Computed values

According to r²SCAN+D3(BJ), NbMo3S7Se in Cm, no. 8 has a mean distance between the niobium site and the 6 closest atoms of 2.444 Å.